Simulation summary

| formula | space group | method | result |
|---|---|---|---|
| LaNiRhSn<sub>2</sub> | P4/nmm | TM | unit cell volume 204.5 Å³; number of atoms in the cell 10; volume per atom 20.45 Å³ |
| zinc telluride (ZnTe) | - | PET-OMAD-S+D3(BJ) (machine-learned potential) | unit cell volume (Z = 4) 215.8 Å³ |
| FeNi | Pm-3m | DFT-PBE | unit cell volume (2 atoms) 23.19 Å³ |
| Sr<sub>2</sub>GaBiO<sub>6</sub> | Fm-3m | DFT-PBEsol | unit cell volume (Z = 4) 524.2 Å³ |
| platinum disulfide (PtS<sub>2</sub>) | P-3m1 | PET-OMat-S+D3(BJ) (machine-learned potential) | unit cell volume (Z = 1) 51.74 Å³; volume per atom 17.25 Å³ |
| C15 NaPt2 | Fd-3m | PET-MAD-S 1.6 (machine-learned potential) | unit cell volume 421.2 Å³; number of formula units Z 8 |
| LiGaSTe | Cc | SevenNet-l3i5 (machine-learned potential) | unit cell volume 408.4 Å³; number of formula units Z 4; volume per atom 25.53 Å³ |
| AlGa<sub>2</sub>N<sub>3</sub> | Cmc2<sub>1</sub> | DFT-PBEsol | unit cell volume 265.4 Å³; number of atoms in the cell 24; volume per atom 11.06 Å³ |